{"formula": "strontium pyrotantalate (Sr2Ta2O7)", "sg": "Cmcm", "case": "Sr 3d5/2 level", "xc": "HSE06", "core-level-to-VBM binding energy difference [eV]": 129.55}
{"formula": "Ca3GeN3", "sg": "R-3", "xc": "r2SCAN", "mean Bader atomic volume of calcium [Å³]": 13.6, "mean Bader atomic volume of germanium [Å³]": 12.7, "mean Bader atomic volume of nitrogen [Å³]": 19.8}
{"formula": "Tl2InNpS4", "sg": "P2/m", "xc": "r²SCAN+rVV10", "absolute local spin moment on Np including SOC [Bohr magnetons]": 3.33}
{"formula": "AmTiO3Cl", "sg": "C2/m", "xc": "r²SCAN shifted to the HSE06 gap", "refractive index extrapolated to infinite wavelength": 2.06, "ε_∞": 4.26, "refractive index at 589 nm": 2.14, "birefringence in the long-wavelength limit": 0.074, "589 nm birefringence": 0.126, "Abbe value": 15}